Computed values

[DFT (r2SCAN)] Sc₅N₄F in I4/m: width of the transparency window above the lowest plasmon = 0.00 eV, photon-energy span of the hyperbolic band = 0.00 eV, metric chroma (C*) = 45, CIE L* = 51, redness (a*) = 35, CIE 1976 colour parameter b* = 29
[r2SCAN+rVV10] K₃Tl₃CaBr₈ in R-3m: average Bader volume of K = 21.9 Å^3, average Bader volume of Tl = 33.3 Å^3, average Bader volume of Ca = 13.9 Å^3, average Bader volume of Br = 42.4 Å^3
[DFT (r2SCAN)] YFe₂SiC in Cmcm: V_zz at the Y nucleus = 4.70 ×10²¹ V/m², Y-site field-gradient asymmetry parameter = 0.31, V_zz at the Fe nucleus = 3.36 ×10²¹ V/m², Fe-site field-gradient asymmetry parameter = 0.94, V_zz at the Si nucleus = 2.07 ×10²¹ V/m², Si-site field-gradient asymmetry parameter = 0.59
[DFT (r2SCAN)] V₃Zn₂C in P4₁32: DOS at the Fermi level = 0.50 per eV per atom
[DFT (r2SCAN)] MgZr₂Cu₂ in P4/mbm: unscreened Drude plasma frequency ħω_p = 2.78 eV, smallest principal Drude plasma energy ħω_p = 2.06 eV, lowest bulk plasmon energy = 14.63 eV, localized surface plasmon resonance quality factor −ε_1/ε_2 at 633 nm = 0.18, solar absorptance of an opaque sample = 42 %, visible light transmittance of a 10 nm film = 26 %
[OFR2] CaRhGa₃ in I4mm (remark: doubtful: it includes the strain energy of another functional's geometry): E_form = -0.55 eV/atom
[hybrid DFT (HSE06)] BaSrSn₂N₄ in I-4: computed bandgap energy = 2.27 eV
[r2SCAN with spin–orbit coupling] Cs3KHg2Cl8 in P-3m1: energy separation of the spin-split valence bands = 0.00 meV, α (VB spin splitting) = 0.00 eV Å, energy separation of the spin-split conduction bands = 0.00 meV, conduction-band spin-splitting coefficient α = 0.00 eV Å
[DFT (r2SCAN)] CaZn₁₁Ge in C2/m: average Bader volume of Ca = 14.0 Å^3, average Bader volume of Zn = 15.6 Å^3, average Bader volume of Ge = 20.2 Å^3
[DFT (r2SCAN)] GdTaO₄ (gadolinium tantalate) in P2/c: E_form = -3.51 eV/atom
[DFT (r2SCAN)] LiAlGeS₄ in I-4: average Bader volume of Li = 3.8 Å^3, average Bader volume of Al = 5.3 Å^3, average Bader volume of Ge = 12.9 Å^3, average Bader volume of S = 32.1 Å^3
[DD-RSH-CAM] lisiguangite (BiCuPtS₃), missing copper atom: (0/−1) thermodynamic transition level above the valence band edge = 0.01 eV, (0/−1) thermodynamic transition level below the conduction band edge = 1.33 eV
[DFT (r2SCAN)] Sc₃Ni₂ in P-3m1: V_zz at the Ni nucleus = -0.37 ×10²¹ V/m², Ni-site field-gradient asymmetry parameter = 0.00, absolute value of the nuclear quadrupole coupling constant of nickel = 1.44 MHz, frequency of the uppermost Ni NQR line = 0.718 MHz
[DFT (r2SCAN)] Ca₃Ag₃SiP₂ in P-62m: Drude plasma energy ħΩ_p = 2.79 eV, root-mean-square Fermi velocity = 5.12 ×10⁵ m/s, resistivity–mean free path product (ρλ) = 34.9 ×10⁻¹⁶ Ω m², minimum unscreened plasma frequency = 2.13 eV, maximum plasma frequency = 3.79 eV, figure of merit ρλ along the optimal transport axis = 20.9 ×10⁻¹⁶ Ω m²
[DFT (r2SCAN)] CaY₈MgSi₆O₂₆ in P3: net magnetic moment μ = 0.00 μB per atom
[r2SCAN+rVV10] KScMnCl₆ in P312: E_form = -2.21 eV/atom
[r2SCAN+rVV10] orthorhombic copper zinc silicon selenide, neutral missing selenium atom, Se-rich: formation energy = 2.67 eV
[DFT (r2SCAN)] Cs₄Au₃As in Pmm2: interband transition threshold = 1.24 eV, solar absorptance of an opaque sample = 71 %, visible light transmittance of a 10 nm film = 50 %, width of the hyperbolic region = 0.00 eV, interband ε_2 averaged over 800–2500 nm = 1.8
[r2SCAN+rVV10] La₄Ga₂AsN₅ in C2/c: cell volume per atom = 17.9 Å³ per atom
[DFT (r2SCAN)] Zr₆FeAl₂ in P-62m, Fe 2p core level, reference: LaFePO, in space group 129: binding energy E_B (E_F = 0) = 706.86 eV, core-level binding energy shift = 0.06 eV, initial-state shift = 0.03 eV, screening contribution to the core-level shift = 0.03 eV
[r2SCAN with HSE06 band edges] Y6WO12 in R-3, Mg on Y's site, in the growth that favours it most (remark: further charges may be stable): energy of formation for net charge +1 with the electron chemical potential at the VBM = 0.80 eV, energy of formation for net charge 0 with the electron chemical potential at the VBM = 2.03 eV, energy of formation for net charge -1 with the electron chemical potential at the VBM = 3.11 eV
[DFT (r2SCAN)] HfAuAl in P-6m2: elastic stiffness constant C11 = 266 GPa, elastic stiffness constant C12 = 110 GPa, elastic stiffness constant C13 = 97.9 GPa, elastic stiffness constant C33 = 192 GPa, elastic stiffness constant C44 = 79.1 GPa
[DFT (r2SCAN)] Pd₅Te₆ in C2/m: intermediate principal plasma energy normalized to the largest = 0.95, planar-surface α_s = 22 %, daylight transmittance at a film thickness of 10 nm = 40 %, localized surface plasmon resonance quality factor −ε_1/ε_2 at 633 nm = 1.89, R at 633 nm = 81 %, difference in reflectivity between polarization directions at a wavelength of 633 nm = 4 points
[r2SCAN+rVV10] CuAu₂F₈ in P-1: ratio of bulk to shear moduli (K/G) = 2.73, speed of longitudinal sound waves = 2.97 km/s, shear wave velocity = 1.47 km/s, average elastic wave velocity v_m = 1.65 km/s, Θ_D = 208 K, minimum lattice thermal conductivity = 0.59 W/mK
[DFT (r2SCAN)] B2 ScRu in Pm-3m: computed bandgap energy = 0.00 eV
[DFT (r2SCAN)] Co5Ga in C2/m: computed bandgap energy = 0.00 eV
[r2SCAN+rVV10] Na₅AcBr₈ in I-4: V_zz at the Ac nucleus = 10.7 ×10²¹ V/m², Ac-site field-gradient asymmetry parameter = 0.00
[r2SCAN+U] La₄Mn₅Si₄O₂₂ in C2/m: m_h* along b = 4.2 m_0
[r2SCAN+rVV10] K₂HfF₆ (potassium hexafluorohafnate) in C2/c, (101) slab: E_surf = 0.45 J/m²
[DFT (r2SCAN)] BaSrCu2S3 in C2/m: E_form = -1.46 eV/atom
[DFT (r2SCAN)] LaMg7Al5 in Imm2: real part of the dielectric constant at a wavelength of 633 nm = -24, imaginary part of the dielectric constant at a wavelength of 633 nm = 24
[HSE06+D3] Rb₃Li₂SiAs₃ in C2/m: cell volume per atom = 24.3 Å³ per atom